First-principles data

glassy Si–As–S (19 at.% Si, 22 at.% As and 59 at.% S) was studied in r²SCAN+D3 (remark: a learned potential made the glass), where its calculated energy gap excluding band tails equals 2.608 eV. Within hybrid DFT (HSE06), amorphous Si18Se82 (remark: a learned potential made the glass) is found to have a calculated energy gap excluding band tails of 2.54 eV.